Computed values

1. β-Ga<sub>2</sub>O<sub>3</sub>(001) contacted by nickel diantimonide: r2SCAN with HSE06 band edges (remark: this method failed its lab check) n-type Schottky barrier 0.86 eV, p-type Schottky barrier 3.33 eV
2. Ta<sub>2</sub>GaC(0001) on top of magnesium orthosilicate (101): r2SCAN+rVV10 with HSE06 band edges (remark: this method failed a lab check: a barrier's change between two metals on one substrate) n-type Schottky barrier 2.14 eV, p-type Schottky barrier 4.65 eV
3. scandium trialuminide (111)/α-cristobalite-structured silica(001) stack: r2SCAN+rVV10 with HSE06 band edges n-type Schottky barrier 2.73 eV
4. ruthenium(0001)/barium tungstate (001) stack: r2SCAN+rVV10 with HSE06 band edges n-type Schottky barrier 2.01 eV
5. Ta2C on AlN(10-10): r2SCAN with HSE06 band edges (remark: this method failed its lab check) n-type Schottky barrier 2.63 eV, p-type Schottky barrier 2.98 eV
6. silicon(110) contacted by Ti<sub>2</sub>AlC: r2SCAN with HSE06 band edges (remark: this method failed its lab check) n-type Schottky barrier 0.35 eV, p-type Schottky barrier 0.77 eV
7. a-Lu<sub>0.9</sub>Ca<sub>0.1</sub>O<sub>1.45</sub>/4H-SiC: r2SCAN with hybrid band edges (remark: a learned potential made the glass; this method failed a lab check: barrier for electrons) CBM of the insulator relative to the semiconductor -0.227 eV
8. tungsten diboride (0001) on top of platinum disulfide (0001): r2SCAN+rVV10 with HSE06 band edges (remark: this method failed a lab check: a barrier's change between two metals on one substrate) n-type Schottky barrier 0.69 eV, p-type Schottky barrier 0.50 eV
9. a-Ta<sub>0.6</sub>Ga<sub>0.4</sub>O<sub>2.1</sub>/4H-SiC: r2SCAN with hybrid band edges (remark: a learned potential made the glass; this method failed a lab check: barrier for electrons) CBM of the insulator relative to the semiconductor 0.476 eV
10. Cmcm NiB(010) on P42/mnm MgF2(100): r2SCAN+rVV10 with HSE06 band edges (remark: this method failed a lab check: a barrier's change between two metals on one substrate) n-type Schottky barrier 2.92 eV, p-type Schottky barrier 6.71 eV
11. chromium(110)/magnesium aluminate (001) stack: r2SCAN+rVV10 with HSE06 band edges n-type Schottky barrier 2.32 eV
12. a-Ti<sub>0.8</sub>La<sub>0.2</sub>O<sub>1.38</sub>N<sub>0.35</sub>/4H-SiC: r2SCAN with hybrid band edges (remark: a learned potential made the glass; this method failed a lab check: barrier for electrons) CBM of the insulator relative to the semiconductor -0.778 eV
13. In<sub>2</sub>AsP(110) contacted by bismuth: r2SCAN with HSE06 band edges (remark: this method failed a lab check: a barrier's change between two contacts on one III–V crystal; this method failed a lab check: a barrier's change between two nitrides or other such compounds on Si or Ge) n-type Schottky barrier 0.06 eV, p-type Schottky barrier 0.69 eV
14. scandium monosilicide (010) on top of monoclinic gallium oxide (100): r2SCAN+rVV10 with HSE06 band edges (remark: this method failed a lab check: a barrier's change between two metals on one substrate) n-type Schottky barrier -0.09 eV, p-type Schottky barrier 4.26 eV
15. hafnium(0001) on top of hafnium disulfide (0001): r2SCAN+rVV10 with HSE06 band edges (remark: this method failed a lab check: a barrier's change between two metals on one substrate) n-type Schottky barrier 0.217 eV, p-type Schottky barrier 1.63 eV
16. germanium(111) contacted by VPd<sub>2</sub>: r2SCAN with HSE06 band edges (remark: this method failed its lab check) n-type Schottky barrier 0.67 eV, p-type Schottky barrier -0.02 eV
17. tantalum diantimonide (10-1) on top of rubidium sulfide (111): r2SCAN+rVV10 with HSE06 band edges (remark: this method failed a lab check: a barrier's change between two metals on one substrate) n-type Schottky barrier 1.85 eV, p-type Schottky barrier 1.11 eV
18. terbium(10-11) on top of hexagonal cadmium selenide (10-10): r2SCAN+rVV10 with HSE06 band edges (remark: this method failed a lab check: a barrier's change between two metals on one substrate; 4f levels left out) n-type Schottky barrier -0.0524 eV, p-type Schottky barrier 1.51 eV
19. rhenium(0001) on top of Ca<sub>4</sub>Bi<sub>2</sub>O(001): r2SCAN+rVV10 with HSE06 band edges (remark: this method failed a lab check: a barrier's change between two metals on one substrate) n-type Schottky barrier 0.250 eV, p-type Schottky barrier 0.673 eV
20. a-Si<sub>0.6</sub>Zr<sub>0.4</sub>O<sub>1.71</sub>N<sub>0.19</sub>/4H-SiC: r2SCAN with hybrid band edges (remark: a learned potential made the glass; this method failed a lab check: barrier for electrons) CBM of the insulator relative to the semiconductor 1.447 eV
21. VSi2 on AlN(000-1): r2SCAN with HSE06 band edges (remark: this method failed its lab check) n-type Schottky barrier 1.86 eV, p-type Schottky barrier 3.75 eV
22. nickel(111)/diamond-structured carbon(111) stack: r2SCAN+rVV10 with HSE06 band edges n-type Schottky barrier 3.91 eV; vs experimental value: Ni on C (diamond): Schottky barrier for electrons = 4.3 eV (film, (111) face, approximate; P-doped homoepitaxial, oxygen-terminated surface, Fermi level pinned, C-V)
23. Im-3m W(100) on Ia-3 In2O3(100): r2SCAN+rVV10 with HSE06 band edges (remark: this method failed a lab check: a barrier's change between two metals on one substrate) n-type Schottky barrier -0.41 eV, p-type Schottky barrier 3.01 eV
24. P63/mmc Hf(10-10) on I4/mmm Ca4As2O(001): r2SCAN+rVV10 with HSE06 band edges (remark: this method failed a lab check: a barrier's change between two metals on one substrate) n-type Schottky barrier 0.01 eV, p-type Schottky barrier 1.85 eV
25. Ti<sub>5</sub>Si<sub>4</sub>(001) on top of Ba<sub>2</sub>HfS<sub>4</sub>(001): r2SCAN+rVV10 with HSE06 band edges (remark: this method failed a lab check: a barrier's change between two metals on one substrate) n-type Schottky barrier -0.301 eV, p-type Schottky barrier 1.92 eV
26. InAlP<sub>2</sub>(110) contacted by zirconium trialuminide: r2SCAN with HSE06 band edges (remark: this method failed its lab check) n-type Schottky barrier 0.79 eV, p-type Schottky barrier 1.45 eV
27. Nb<sub>4</sub>O<sub>5</sub>(100) on top of cubic lanthanum aluminate (110): r2SCAN+rVV10 with HSE06 band edges (remark: this method failed a lab check: a barrier's change between two metals on one substrate) n-type Schottky barrier 1.18 eV, p-type Schottky barrier 3.68 eV
28. platinum(100) on top of neodymium disulfide (100): r2SCAN+rVV10 with HSE06 band edges (remark: this method failed a lab check: a barrier's change between two metals on one substrate; 4f levels left out) n-type Schottky barrier -0.101 eV, p-type Schottky barrier 1.12 eV
29. Ir<sub>2</sub>Si(001) on top of germanium difluoride (100): r2SCAN+rVV10 with HSE06 band edges (remark: this method failed a lab check: a barrier's change between two metals on one substrate) n-type Schottky barrier 3.16 eV, p-type Schottky barrier 1.98 eV
30. cobalt monosilicide (110) on top of gallium phosphide (110): r2SCAN+rVV10 with HSE06 band edges (remark: this method failed a lab check: a barrier's change between two metals on one substrate) n-type Schottky barrier 1.18 eV, p-type Schottky barrier 1.04 eV
31. Cu(001) on In2O3(0001) (corundum structure): r2SCAN+rVV10 with HSE06 band edges n-type Schottky barrier -0.48 eV
32. ruthenium dioxide (101) on top of lithium orthoniobate (110): r2SCAN+rVV10 with HSE06 band edges (remark: this method failed a lab check: a barrier's change between two metals on one substrate) n-type Schottky barrier 2.96 eV, p-type Schottky barrier 2.53 eV